First-principles data

Sr3PbSe4 in Pmmm by r²SCAN+rVV10 → electron mass parallel to the b-axis 0.079 m_0, electron mass parallel to the a-axis 2.3 m_0, electron effective mass along [001] 14 m_0
Ba₃Er₂O₅Cl₂ in I4/mmm, no. 139 by DFT (r2SCAN) → ab-plane effective electron mass 0.51 m_0, electron effective mass along [001] 0.90 m_0